[DFT-r2SCAN] Al5InCa4Sr (space group P-6m2, #187): mean Bader charge (Sr) = 1.18 e, mean Bader charge (Ca) = 1.28 e, mean Bader charge (In) = -2.16 e, mean Bader charge (Al) = -0.83 e
[DFT-r2SCAN] Al3Ru2Mg (space group P4/mmm, #123): volume = 14.7 Å³/atom
[DFT-r2SCAN] Hg2(HF2)F3 (space group Cmcm): electron mass (along a) = 0.43 m_e, electron mass (along c) = 0.43 m_e, electron mass (along b) = 0.57 m_e
[DFT-r2SCAN] Nb2VSi6 (space group C222): elastic constant (C11) = 381 GPa, elastic constant (C12) = 74.1 GPa, elastic constant (C13) = 69.2 GPa, elastic constant (C22) = 344 GPa, elastic constant (C23) = 93.6 GPa, elastic constant (C33) = 462 GPa
[DFT-r2SCAN] LaMg2TaN4 (space group Pmn21), at 300 K: cubic forces at classical thermal displacements percent of harmonic = 15, four phonon percent of heat carrying phonons scattering = 3, tunnelling percent of conductivity = 2
[r²SCAN+rVV10] Sr6TeSe2S3 (space group C2/m, #12): field gradient Vzz (Te) = 2.96 ×10²¹ V/m², field gradient's asymmetry (Te) = 0.85, field gradient Vzz (Se) = 2.22 ×10²¹ V/m², field gradient's asymmetry (Se) = 0.37
[DFT-r2SCAN] Al3SrSi (space group I4mm, #107): plasma frequency = 5.15 eV, rms Fermi velocity = 8.17 ×10⁵ m/s, resistivity times mean free path = 16.2 ×10⁻¹⁶ Ω m², lowest plasma frequency = 2.99 eV, highest plasma frequency = 5.94 eV, resistivity times mean free path along best axis = 12.7 ×10⁻¹⁶ Ω m²
[DFT-r2SCAN] In2PdLa8 (space group Immm, #71): formation energy = -0.39 eV/atom